With optB88-vdW, we obtain for PtV5 [Cmmm] a conventional cell volume of 162.8 Å³ and a number of formula units Z of 2.
Calculations on Ga2InScN4 [R-3m] with PBEsol yield a unit-cell volume (hexagonal axes, 24 atoms) of 255.0 Å³.